Simulation summary

Compound	Space group	Functional	Result
Li$_2$ZnGe	#216	GGA-PBEsol	volume of the conventional unit cell 226.4 Å³; number of atoms in the cell 16; volume per atom 14.15 Å³
chalcopyrite silver indium disulfide	-	LDA	volume of the unit cell (16 atoms) 373.7 Å³